First-principles data

hexagonal CuLiS (space group No. 194) by r²SCAN => conventional cell volume 88.63 Å³, number of formula units Z 2
tetragonal Na$_5$CsO$_3$ (space group No. 129) by GGA-PBE => unit cell volume 320.6 Å³, number of atoms in the cell 18
triclinic Cd$_2$Zn$_2$Y$_2$Mg (space group No. 2) by PET-OMat-S (machine-learned potential) => cell volume V (Z = 1) 157.5 Å³
Sr3LaAs3 (space group P213) by r2SCAN+rVV10 => conventional cell volume (28 atoms) 822.6 Å³
hexagonal PbPdLa (space group No. 189) by r2SCAN+rVV10 => unit cell volume (9 atoms) 221.6 Å³
tetragonal Co$_2$SrAs$_2$ (space group No. 139) by r²SCAN => cell volume V (Z = 2) 181.1 Å³
tetragonal GaInS$_2$ (space group No. 140) by optB88-vdW => unit-cell volume 377.3 Å³, number of formula units Z 4, volume per atom 23.58 Å³
hexagonal PtThGe (space group No. 187) by GGA-PBEsol => unit-cell volume 62.85 Å³, number of atoms in the cell 3
monoclinic MnCdRbBr$_5$ (space group No. 15) by r2SCAN+U+rVV10 => unit cell volume (32 atoms) 1052 Å³
tetragonal CuRu$_2$Ta (space group No. 119) by LDA => cell volume 108.7 Å³, number of atoms in the cell 8
monoclinic Sn$_4$Te$_4$SeS (space group No. 10) by r2SCAN+rVV10 => conventional cell volume (10 atoms) 292.5 Å³
monoclinic Al$_2$In$_4$Ca$_3$ (space group No. 12) by r²SCAN => conventional cell volume 464.9 Å³, number of atoms in the cell 18
KLaTi2O6 (space group Pmm2) by SevenNet-0+D3(BJ) (machine-learned potential) => volume of the unit cell (Z = 1) 119.9 Å³
tetragonal MnNaKH$_6$ (space group No. 131) by LDA => unit cell volume 215.4 Å³, number of atoms in the cell 18
tetragonal Pb$_2$TiBeSr (space group No. 129) by PET-OMat-S (machine-learned potential) => unit cell volume 248.9 Å³, number of atoms in the cell 10
monoclinic ScYO$_4$ (space group No. 8) by r²SCAN => conventional cell volume 140.7 Å³, number of atoms in the cell 12
D0a Ni$_3$Mo by GGA-PBE => cell volume (Z = 2) 95.20 Å³
tetragonal SnRaLi$_2$Se$_4$ (space group No. 121) by GGA-PBEsol => unit cell volume (Z = 2) 436.4 Å³, volume per atom 27.27 Å³
rhombohedral Zn$_4$MgO$_5$ (space group No. 160) by rigid-ion Morse (force field) => conventional cell volume (hexagonal axes) 352.3 Å³, number of atoms in the cell 30
VMn2Co3Ge2P (space group Amm2) by r²SCAN => unit cell volume 225.7 Å³, number of atoms in the cell 18
tetragonal Ga$_3$In$_2$Sb$_5$ (space group No. 119) by GGA-PBEsol => volume of the conventional unit cell 616.1 Å³, number of formula units Z 2, volume per atom 30.80 Å³
orthorhombic NiCoGeSi (space group No. 31) by GGA-PBE => cell volume V 101.9 Å³, number of atoms in the cell 8
Na3La3ZrTe8 (space group R-3m) by r2SCAN+rVV10 => unit-cell volume (hexagonal axes) 1579 Å³, number of formula units Z 3
rhombohedral Pd$_3$Ca$_2$Si (space group No. 166) by HISS => cell volume (hexagonal axes, 18 atoms) 330.6 Å³